Simulation summary

ZnIn2Te2S2 (P1) | r2SCAN+rVV10 and r2SCAN (remark: signs depend on the cell's orientation) | piezoelectric stress coefficient (e11): 0.06 C/m² | piezoelectric stress coefficient (e12): 0.06 C/m² | piezoelectric stress coefficient (e13): 0.06 C/m² | piezoelectric stress coefficient (e14): 0.14 C/m² | piezoelectric stress coefficient (e15): -0.06 C/m² | piezoelectric stress coefficient (e16): -0.01 C/m²
BO20P5Sr6 (I-4c2, No. 120) | r2SCAN (remark: signs depend on the cell's orientation) | piezoelectric stress coefficient (e15): 0.55 C/m² | piezoelectric stress coefficient (e31): -0.06 C/m²
Mg2CoF6 (R3) | r2SCAN+U and HSE06 (remark: signs depend on the cell's orientation) | piezoelectric stress coefficient (e11): 0.06 C/m² | piezoelectric stress coefficient (e14): 0.14 C/m² | piezoelectric stress coefficient (e15): -0.09 C/m² | piezoelectric stress coefficient (e22): -0.03 C/m² | piezoelectric stress coefficient (e31): 0.03 C/m² | piezoelectric stress coefficient (e33): 0.02 C/m²
NiP4Si3 (I-42m, No. 121) | r2SCAN (remark: signs depend on the cell's orientation) | piezoelectric stress coefficient (e14): -0.58 C/m² | piezoelectric stress coefficient (e36): -0.64 C/m²
NbO8ScSi2 (I-4m2, No. 119) | r2SCAN (remark: signs depend on the cell's orientation) | piezoelectric stress coefficient (e15): 0.64 C/m² | piezoelectric stress coefficient (e31): 0.31 C/m²
Al3BCa4CrO14Si (P1, No. 1) | r2SCAN+U and HSE06 (remark: signs depend on the cell's orientation) | piezoelectric stress coefficient (e21): 0.11 C/m² | piezoelectric stress coefficient (e22): 0.11 C/m² | piezoelectric stress coefficient (e23): 0.23 C/m² | piezoelectric stress coefficient (e24): 0.19 C/m² | piezoelectric stress coefficient (e25): 0.33 C/m² | piezoelectric stress coefficient (e26): -0.17 C/m²
LaInGeS4 (P21) | r2SCAN+rVV10 and r2SCAN (remark: signs depend on the cell's orientation) | piezoelectric stress coefficient (e14): -0.03 C/m² | piezoelectric stress coefficient (e16): 0.21 C/m² | piezoelectric stress coefficient (e21): -0.04 C/m² | piezoelectric stress coefficient (e22): -0.10 C/m² | piezoelectric stress coefficient (e23): 0.26 C/m² | piezoelectric stress coefficient (e25): -0.03 C/m²
CrFeMgO4 (P4_122, No. 91) | r2SCAN+U and HSE06 (remark: signs depend on the cell's orientation) | piezoelectric stress coefficient (e14): -0.03 C/m²
B2S5Sr2 (P1, No. 1) | r2SCAN+rVV10 and r2SCAN (remark: signs depend on the cell's orientation) | piezoelectric stress coefficient (e11): 0.12 C/m² | piezoelectric stress coefficient (e12): 0.05 C/m² | piezoelectric stress coefficient (e13): 0.14 C/m² | piezoelectric stress coefficient (e14): -0.02 C/m² | piezoelectric stress coefficient (e15): 0.01 C/m² | piezoelectric stress coefficient (e16): 0.07 C/m²
BiClTe (P6_3mc, No. 186) | r2SCAN+rVV10 and r2SCAN (remark: signs depend on the cell's orientation) | piezoelectric stress coefficient (e15): 0.15 C/m² | piezoelectric stress coefficient (e31): 0.31 C/m² | piezoelectric stress coefficient (e33): 0.28 C/m²
Cu2SSiTe3Zn (Cm, No. 8) | r2SCAN (remark: signs depend on the cell's orientation) | piezoelectric stress coefficient (e11): -0.02 C/m² | piezoelectric stress coefficient (e12): 0.06 C/m² | piezoelectric stress coefficient (e13): 0.04 C/m² | piezoelectric stress coefficient (e15): 0.08 C/m² | piezoelectric stress coefficient (e24): -0.05 C/m² | piezoelectric stress coefficient (e26): 0.02 C/m²
GaLiO8Rh4 (F-43m, No. 216) | r2SCAN (remark: signs depend on the cell's orientation) | piezoelectric stress coefficient (e14): -0.04 C/m²